Simulation summary

r2SCAN+rVV10 gives AlCrGeSe5 in P-1, triclinic a magnetic moment of 0.00 μB per formula unit. r2SCAN+U gives SrHgO2 in R-3m, rhombohedral a magnetic moment per formula unit of 0.00 μB. DFT-r2SCAN predicts that LaTh3Al8 in P6/mmm, hexagonal has a total magnetic moment per formula unit of 0.00 μB. DFT-r2SCAN predicts that TaB2 in R-3m has a total magnetic moment of 0.00 μB/formula unit. r2SCAN+rVV10 predicts that MgHg2ZnS4 in I-42m, tetragonal has a net magnetic moment of 0.00 μB per formula unit. r2SCAN+U predicts that RbMgFeF6 in Imma has a magnetic moment of 0.00 μB/formula unit. r2SCAN+rVV10 predicts that MnPd3Pt2 in C2, monoclinic (remark: not the ground state) has a net magnetic moment per formula unit of 5.29 μB. DFT-PBEsol predicts that LaCu6Ag6 in Immm, orthorhombic has a total spin moment per formula unit of 0.00 μB. DFT-PBE predicts that Cs2Tl3Bi3 in R3m has a total magnetic moment per formula unit of 0.00 μB. DFT-r2SCAN gives chalcopyrite CdGeAs2 in I-42d a net moment per formula unit of 0.00 μB. DFT-r2SCAN predicts that Zr2FeSi2 in C2/m, monoclinic has a magnetic moment of 0.00 μB/formula unit. WC gives MnNiTe2 in P-3m1 a net magnetic moment of 3.33 μB/formula unit. r2SCANh gives Ce3Al in P63/mmc a net moment of 4.4 μB per formula unit. DFT-r2SCAN predicts that Ta3GeC2 in P63/mmc, hexagonal has a magnetic moment per formula unit of 0.00 μB. r2SCAN+rVV10 predicts that V5BeB3P3 in P3m1 has a total spin moment of 0.00 μB/formula unit. DFT-r2SCAN predicts that PdNi5 in P-6m2 (remark: another spin order may be lower) has a net magnetic moment of 3.86 μB per formula unit.